First-principles data

r2SCAN meta-GGA run on Ni6Gd3Si2 (Im-3m, cubic) finished: number of interstitial electrons per formula unit = 0.11
r2SCAN meta-GGA run on ZnMg6Sb (Amm2, orthorhombic) finished: number of interstitial electrons per formula unit = 2.60